First-principles data

r2SCAN+rVV10 run on hexagonal SV (P6₃/mmc, #194) finished: unit-cell volume = 61.84 Å³, number of formula units Z = 2
r2SCAN+rVV10 run on orthorhombic As₂S₅ (Fdd2, #43) finished: unit-cell volume (56 atoms) = 1579 Å³
r2SCAN+rVV10 run on monoclinic Rb₃S₃Si (C2/m, #12) finished: unit-cell volume (Z = 4) = 834.7 Å³, volume per atom = 29.81 Å³
r2SCAN+SOC run on tetragonal Ag₄PdPtY₆ (I4/mmm, #139) finished: unit-cell volume = 549.3 Å³, number of formula units Z = 2
DFT-r2SCAN run on 2H-AuAlO2 (P63/mmc) finished: unit-cell volume = 89.04 Å³, number of formula units Z = 2
DFT-r2SCAN run on monoclinic As₃Ga₃InSb (Pm, #6) finished: unit-cell volume = 204.8 Å³, number of formula units Z = 1, volume per atom = 25.59 Å³
DFT-PBEsol run on monoclinic AgBaBiS₃ (P2₁/m, #11) finished: unit-cell volume (12 atoms) = 304.6 Å³
DFT-PBEsol run on Sr2Pd3CuBi4 (P-4m2) finished: unit-cell volume (Z = 1) = 247.4 Å³
WC run on rhombohedral B₂Ba₂CaO₆ (R3̄m, #166) finished: unit-cell volume (hexagonal axes) = 446.1 Å³, number of formula units Z = 3
vdW-DF3-opt2 run on USi2 (I41/amd) finished: unit-cell volume = 214.1 Å³, number of formula units Z = 4
rev-vdW-DF2 run on monoclinic Se₆Sn₂Ti (C2/m, #12) finished: unit-cell volume = 446.6 Å³, number of atoms in the cell = 18, volume per atom = 24.81 Å³
GFN1-xTB (tight binding) run on tetragonal Al₂Ga₃InP₆ (P4̄m2, #115) finished: unit-cell volume = 270.9 Å³, number of atoms in the cell = 12
DFT-HSE06 run on trigonal CsLaO₈S₂ (P3̄m1, #164) finished: unit-cell volume (Z = 1) = 242.3 Å³
MACE-MPA-0 (machine-learned potential) run on Pb2HfTiO6 (P4mm) finished: unit-cell volume = 138.2 Å³, number of formula units Z = 1
DFT-PBE run on hexagonal Al₃Cu (P6₃/mmc, #194) finished: unit-cell volume = 121.8 Å³, number of formula units Z = 2, volume per atom = 15.22 Å³
DFT-r2SCAN run on trigonal Ac₃Al₅O₁₄Sn (P321, #150) finished: unit-cell volume = 307.3 Å³, number of atoms in the cell = 23, volume per atom = 13.36 Å³
DFT-r2SCAN run on triclinic BiIr₄P₄Sb₃ (P1, #1) finished: unit-cell volume = 227.5 Å³, number of formula units Z = 1, volume per atom = 18.96 Å³
DFT-r2SCAN run on tetragonal Pt₉TiZr₂ (P4/mmm, #123) finished: unit-cell volume = 190.4 Å³, number of atoms in the cell = 12
DFT-PBEsol run on hexagonal O₂Sn (P6₂22, #180) finished: unit-cell volume (Z = 3) = 203.6 Å³, volume per atom = 22.62 Å³
r2SCAN-L run on hexagonal GeNaSb (P6₃mc, #186) finished: unit-cell volume (Z = 2) = 167.3 Å³
DFT-r2SCAN run on YFe5Al7 (Imm2) finished: unit-cell volume = 377.3 Å³, number of formula units Z = 2
DFT-r2SCAN run on CdO (F-43m) finished: unit-cell volume = 132.2 Å³, number of formula units Z = 4, volume per atom = 16.52 Å³
DFT-r2SCAN run on monoclinic Ca₂MnN₃ (C2/c, #15) finished: unit-cell volume (48 atoms) = 643.7 Å³, volume per atom = 13.41 Å³
r2SCAN+rVV10 run on tetragonal PrSbTe (P4/nmm, #129) finished: unit-cell volume (6 atoms) = 181.9 Å³, volume per atom = 30.32 Å³
SevenNet-0 (machine-learned potential) run on tetragonal CoMo₂Ru₅ (P4/mmm, #123) finished: unit-cell volume = 112.3 Å³, number of formula units Z = 1
DFT-r2SCAN run on Os3Te2Se6 (R-3) finished: unit-cell volume (hexagonal axes) = 722.7 Å³, number of formula units Z = 3, volume per atom = 21.90 Å³
DFT-r2SCAN run on KNaZn2As2 (P-3m1) finished: unit-cell volume = 143.1 Å³, number of formula units Z = 1
DFT-PBE run on cinnabar HgTe finished: unit-cell volume (Z = 3) = 202.5 Å³
DFT-r2SCAN run on rhombohedral MoS₄Te₂Ti₂ (R3̄m, #166) finished: unit-cell volume (hexagonal axes) = 1210 Å³, number of formula units Z = 6
DFT-HSE06 run on cubic ClFH₈N₂ (F4̄3m, #216) finished: unit-cell volume (48 atoms) = 384.3 Å³, volume per atom = 8.006 Å³
mBEEF run on hexagonal B₆Hf₂Sc (P6/mmm, #191) finished: unit-cell volume = 88.05 Å³, number of formula units Z = 1, volume per atom = 9.784 Å³
GFN1-xTB (tight binding) run on orthorhombic AsGa₂In₂N₃ (Pmm2, #25) finished: unit-cell volume (8 atoms) = 134.3 Å³